[r²SCAN+U] tetragonal HfNiLi2O4 (P4_122), (001) slab: surface energy = 1.09 J/m²
[r2SCAN] tetragonal Al4Rh5Mn (P4/mmm), (110) slab, Al4Rh5Mn-terminated, with Al4Rh5Mn beneath: surface energy = 2.14 J/m²
[PET-MAD-S 1.6 (machine-learned potential)] tetragonal YLaMg (I4mm), (100) slab, 3.7 Å film: surface energy = 0.94 J/m²
[PET-OMat-S (machine-learned potential)] tetragonal CuAg5 (P4/mmm), (110) slab, 6.0 Å film: surface energy = 0.86 J/m²
[r2SCAN] AgBO2 (Cc), (100) surface: surface energy = 0.41 J/m²
[r2SCAN] rhombohedral Sn2Ba3 (R-3), (02-21) slab: surface energy = 0.46 J/m²
[r2SCAN] orthorhombic Pt5NiCo3 (Cmcm), (151) slab: surface energy = 2.01 J/m²
[r2SCAN] inverse Heusler CoFe2Si (F-43m), (110) slab, CoFe2Si-terminated, with CoFe2Si beneath: surface energy = 2.31 J/m²
[r²SCAN+rVV10] orthorhombic NbBa3P3O (Pnma), (010) slab, Ba-terminated, with P beneath: surface energy = 0.68 J/m²
[r2SCAN] tetragonal BaTl2GeTe4 (P-42_1c), (100) slab: surface energy = 0.18 J/m²
[PET-OMat-S (machine-learned potential)] tetragonal AlZnTi2 (P4/mmm), (110) slab, 3.9 Å film: surface energy = 1.53 J/m²
[r²SCAN+rVV10] triclinic BONH2 (P-1), (01-1) slab: surface energy = 0.20 J/m²
[r2SCAN] cubic Co4Zr7As8 (F-43m), (311) slab, no spin (remark: may be polar): surface energy = 1.61 J/m²
[PBEsol] UOs2 (P63/mmc), (10-10) surface, 9.3 Å film: surface energy = 2.85 J/m²
[r²SCAN+U] β′-NiLiPO4, (010) slab: surface energy = 0.86 J/m²
[r2SCAN] cubic Zn2Ta3N (P4_132), (110) slab, terminated by 2 Ta, with 2 Zn beneath: surface energy = 2.57 J/m²
[r2SCAN] cubic Sn4GeSi3 (P-43m), (110) slab (remark: may be polar): surface energy = 1.01 J/m²
[r2SCAN] orthorhombic BeAg2SiO4 (Pca2_1), (101) slab (remark: may be polar): surface energy = 0.84 J/m²
[r2SCAN] tetragonal Fe2ZnCu6Ge3S12 (I-4), (110) slab: surface energy = 0.58 J/m²
[r2SCAN] Mg2Al4B2O11 (C2/c), (100) surface (remark: perhaps lowered by a distortion): surface energy = 1.31 J/m²
[HSE06] rhombohedral NaN3 (R-3m), (10-10) slab, 10.5 Å film: surface energy = 0.41 J/m²
[HSE06] SrLaZn2Si2 (P-3m1), (11-20) surface, 4.2 Å film (remark: doubtful: it includes the strain energy of another functional's geometry): surface energy = 1.10 J/m²
[r2SCAN] Co3Al2B2 (P2/m), (21-1) surface: surface energy = 1.81 J/m²
[PBEsol] HgSe (Pmmn), (001) surface, 6.4 Å film: surface energy = 0.33 J/m²
[r²SCAN+rVV10] NaRhSeS (R3m), (10-14) surface: surface energy = 0.74 J/m²
[r2SCAN] tetragonal Al2PtIrLa (P4/nmm), (100) slab, Al2PtIrLa-terminated, with Al2PtIrLa beneath: surface energy = 1.58 J/m²
[r²SCAN+rVV10] rhombohedral Al3Ba3P5 (R-3c), (0001) slab, terminated by 3 Ba, with 3 P beneath: surface energy = 0.85 J/m²
[r²SCAN+rVV10] V2C (P-3m1), (01-11) surface: surface energy = 2.95 J/m²
[r2SCAN] triclinic WYN2 (P-1), (02-1) slab: surface energy = 1.13 J/m²
[PBEsol] monoclinic Ti6N5 (C2/m), (10-1) slab: surface energy = 1.77 J/m²
[r2SCAN] tetragonal TcMo2Si (P4_2/mmc), (112) slab: surface energy = 2.65 J/m²
[r2SCAN] PdIn (Pm-3m), (221) surface: surface energy = 1.03 J/m²